C34H20F4O2 in P-1 by r2SCAN+rVV10 → energy separation between the two highest valence bands 1.85 eV
C28H26N4O10S2 in P-1 by r2SCAN+rVV10 → atomic volume 9 Å³ per atom
monoclinic Mn5Si2 in C2/m by DFT (r2SCAN) (remark: doubtful) → average Si-site bond length (7 nearest neighbors) 2.452 Å
orthorhombic TaPtS5 in Cmcm by r2SCAN+rVV10 → shear modulus 22.1 GPa, Young's modulus 57.5 GPa, negative ratio of transverse to axial strain 0.30, calculated density 6.44 g/cm3, bulk modulus −V(∂P/∂V) 33.8 GPa, universal elastic anisotropy index 9.7